formula  space group  method  formation energy [eV per atom]
chalcopyrite BeSiN₂  -  r²SCAN  -1.40
MoTaC₂  P-6, hexagonal  PBEsol  -0.02
V₃Fe₂ZnO₁₁  P-1, triclinic  r2SCAN+U  -2.10
ZnAuAg  Imm2, orthorhombic  r²SCAN  -0.12
RuO₃  P6₃22, hexagonal  r²SCAN  -0.84
AlZnCa₆  I4/mmm, tetragonal  r²SCAN  -0.12
SnRh₂Cd  Fm-3m, cubic  HSE06  -0.55
YCe₃Tl₄S₈  R-3m, rhombohedral  r2SCAN+rVV10  -1.69
Nb₁₄Ba₄O₂₃  Cmmm, orthorhombic  r²SCAN  -2.75
Al₃NiPt₂  R3m, rhombohedral  PET-OMat-S (machine-learned potential)  -0.67
Zn₂Au₂Ba  I4/mmm, tetragonal  PBEsol  -0.47
FeNb₂B₂  Cmmm, orthorhombic  r²SCAN  -0.63